Calculations on TiFeSb (F-43m) with DFT-PBE yield a unit-cell volume (12 atoms) of 212.0 Å³.
Calculations on triclinic ordered Ba0.5Ca0.5O2 (No. 2) with DFT (r2SCAN) yield a unit cell volume (6 atoms) of 90.54 Å³.